First-principles data

HSE run on glassy HfO2, In_Hf center, site-averaged (remark: this method failed its lab check; a learned potential made the glass) finished: effective correlation energy U_eff at q = -2 = -0.90 eV
HSE run on glassy La2Si2O7, Nb_La center, site-averaged (remark: this method failed its lab check; a learned potential made the glass) finished: effective correlation energy U_eff at q = +1 = 0.86 eV, effective correlation energy U_eff at q = 0 = 0.77 eV